Within r2SCAN, TiRh4Zn2Sn [P4/mmm] is found to have a reflectance at a wavelength of 450 nm of 53 %, a reflectance at a wavelength of 550 nm of 52 %, a reflectance at a wavelength of 633 nm of 52 % and a reflectance at a wavelength of 650 nm of 52 %.

tetragonal La2ScPd3Sn4 intermetallic [P-4m2, #115] was studied in r2SCAN, where its reflectance at a wavelength of 450 nm equals 45 %, its reflectance at a wavelength of 550 nm equals 50 %, its reflectance at a wavelength of 633 nm equals 48 % and its reflectance at a wavelength of 650 nm equals 49 %.

Within r2SCAN, Sc2CrGaC [P4/mmm] is found to have a reflectance at a wavelength of 450 nm of 49 %, a reflectance at a wavelength of 550 nm of 46 %, a reflectance at a wavelength of 633 nm of 44 % and a reflectance at a wavelength of 650 nm of 43 %.

LaIrCuSi2 [I-4m2] was studied in r2SCAN, where its reflectance at a wavelength of 450 nm equals 38 %, its reflectance at a wavelength of 550 nm equals 45 %, its reflectance at a wavelength of 633 nm equals 46 % and its reflectance at a wavelength of 650 nm equals 46 %.